First-principles data

MnNiGe (P63/mmc) was studied in HSE06, where its total magnetic moment per atom equals 1.34 μB per atom.